First-principles data

Task: estimate the r²SCAN result for Ca3Pd3Hg in Cmcm.
Answer: cell volume V (28 atoms) 642.9 Å³

Q: What does MACE-MPA-0 (machine-learned potential) give for trigonal ScPbIO6 in P312?
A: The cell volume V (9 atoms) is 138.6 Å³.

Q: What does PBE+D3(BJ) give for Hf2SnS6 in C2/m?
A: The cell volume V (Z = 2) is 397.8 Å³ and the volume per atom is 22.10 Å³.

Q: What does r²SCAN give for ZrTi3 in P63/mmc?
A: The cell volume V is 150.8 Å³ and the number of formula units Z is 2.

Task: estimate the rigid-ion Morse (force field) result for MgSiO3 in C2/m.
Answer: cell volume V (Z = 4) 203.0 Å³

Q: What does PBE give for tetragonal intermetallic Cs2SrCaBi2 in P-4m2?
A: The cell volume V (6 atoms) is 293.5 Å³.

Task: estimate the r²SCAN result for GaTiN in P4/nmm.
Answer: cell volume V 989.8 Å³ and number of atoms in the cell 78

Q: What does SevenNet-l3i5+D3(BJ) (machine-learned potential) give for orthorhombic Ti2SnGeO8 in Immm?
A: The cell volume V is 258.3 Å³ and the number of formula units Z is 2.

Q: What does r2SCAN+rVV10 give for monoclinic chromium niobium ruthenium selenide CrNbRuSe6 in C2/m?
A: The cell volume V is 1516 Å³, the number of formula units Z is 8 and the volume per atom is 21.06 Å³.

Task: estimate the HSE06 result for cubic intermetallic TaRhCu4 in F-43m.
Answer: cell volume V 305.2 Å³ and number of atoms in the cell 24

Task: estimate the r²SCAN result for trigonal Ir5Ni2Si2Ge2 in P3m1.
Answer: cell volume V 153.5 Å³ and number of formula units Z 1

Q: What does PBE give for D03-type V3Ga?
A: The cell volume V is 222.6 Å³ and the number of formula units Z is 4.

Q: What does r²SCAN give for rhombohedral magnesium scandium tantalum oxide Mg2ScTaO6 in R3?
A: The cell volume V (hexagonal axes, 30 atoms) is 329.1 Å³.

Task: estimate the r²SCAN result for triclinic lanthanum gadolinium beryllium oxide LaGd7Be4O16 in P1.
Answer: cell volume V 324.8 Å³ and number of formula units Z 1

Q: What does PBEsol give for orthorhombic scandium aluminum boride ScAlB4 in Pmmm?
A: The cell volume V is 54.39 Å³ and the number of atoms in the cell is 6.

Q: What does r²SCAN give for α-ZnP2O6?
A: The cell volume V is 409.0 Å³, the number of formula units Z is 4 and the volume per atom is 11.36 Å³.

Q: What does PBEsol+D3(BJ) give for rock salt MgO?
A: The cell volume V is 72.79 Å³ and the number of atoms in the cell is 8.

Task: estimate the HSE06 result for orthorhombic rubidium lead antimonide Rb2PbSb2 in Ibam.
Answer: cell volume V 911.9 Å³, number of formula units Z 4 and volume per atom 45.59 Å³

Q: What does PBE give for rhombohedral scandium indium gallium oxide ScIn2GaO6 in R3?
A: The cell volume V (hexagonal axes) is 361.2 Å³, the number of formula units Z is 3 and the volume per atom is 12.04 Å³.

Task: estimate the r²SCAN result for hexagonal TiWCAs in P63mc.
Answer: cell volume V (Z = 2) 105.7 Å³

Q: What does r2SCAN+rVV10 give for BiNbSe4 in P2/c?
A: The cell volume V is 1430 Å³ and the number of atoms in the cell is 60.

Task: estimate the r²SCAN result for beta-Si3N4.
Answer: cell volume V 145.5 Å³, number of formula units Z 2 and volume per atom 10.40 Å³

Q: What does r²SCAN give for trigonal zirconium tantalum carbide ZrTa2C2 in P-3m1?
A: The cell volume V is 68.20 Å³ and the number of atoms in the cell is 5.

Task: estimate the r²SCAN result for eta-carbide W6Ni6C.
Answer: cell volume V 1273 Å³ and number of atoms in the cell 104

Task: estimate the PBEsol result for tetragonal intermetallic HfNbInAl in P4mm.
Answer: cell volume V 74.23 Å³, number of formula units Z 1 and volume per atom 18.56 Å³

Task: estimate the PET-OMAD-S (machine-learned potential) result for trigonal scandium silver telluride ScAgTe2 in P-3m1.
Answer: cell volume V (4 atoms) 100.5 Å³

Q: What does PBEsol give for SbIn3Te6 in P21/m?
A: The cell volume V (Z = 2) is 648.0 Å³ and the volume per atom is 32.40 Å³.

Q: What does PBEsol give for orthorhombic indium sodium selenide InNa3Se2 in Pmmm?
A: The cell volume V (Z = 1) is 185.7 Å³ and the volume per atom is 30.95 Å³.

Task: estimate the r²SCAN result for Cs3BaBiZrTe3 in P21/c.
Answer: cell volume V (Z = 4) 1839 Å³ and volume per atom 51.08 Å³

Q: What does RPBE give for cubic CsGeCl3?
A: The cell volume V (5 atoms) is 162.3 Å³ and the volume per atom is 32.47 Å³.

Q: What does PBEsol give for rhombohedral intermetallic Mo2Pt in R32?
A: The cell volume V (hexagonal axes, 18 atoms) is 270.8 Å³ and the volume per atom is 15.04 Å³.

Q: What does r2SCAN+rVV10 give for AgZn2AlTe4 in I-42m?
A: The cell volume V (Z = 2) is 466.6 Å³.